Simulation summary

Task: estimate the r2SCAN+U result for tetragonal MnTi2O4 (001) (I4_1/a) (terminated by 2 O over 2 Ti, from the bulk band edges).
Answer: conduction band minimum below the vacuum level 3.09 eV

Q: What does HSE06 hybrid DFT give for orthorhombic CsHO (100) (Pnma) (t_film = 4.4 Å)?
A: The conduction band minimum below the vacuum level is 0.71 eV.

Task: estimate the r2SCAN+rVV10 result for the (101) surface of Al2SbP (I-42d) (ending in half a plane of Al over Sb, from the bulk band edges).
Answer: conduction band minimum below the vacuum level 3.88 eV

Q: What does r2SCAN+U+rVV10 give for orthorhombic CoCl2·H2O (110) (Pna2_1) (terminated by Cl over H, from the bulk band edges)?
A: The conduction band minimum below the vacuum level is 4.51 eV.

Q: What does r2SCAN+U give for monoclinic YMoO4 (010) (C2/c) (terminated by 2 O over Y, from the bulk band edges)?
A: The conduction band minimum below the vacuum level is 4.73 eV.

Q: What does HSE06 hybrid DFT give for monoclinic SrFe3O(PO4)3 (100) (P2_1/m) (terminated by O over 2 O, from the bulk band edges)?
A: The conduction band minimum below the vacuum level is 5.17 eV.

Task: estimate the HSE06 hybrid DFT result for the (010) surface of Bi3GaS6 (Cmc21) (ending in 2 S over S, from the bulk band edges).
Answer: conduction band minimum below the vacuum level 4.68 eV

Task: estimate the r2SCAN+rVV10 result for anti-K2NiF4-type Ca4Bi2O (001) (terminated by Ca over Bi, from the bulk band edges).
Answer: conduction band minimum below the vacuum level 2.77 eV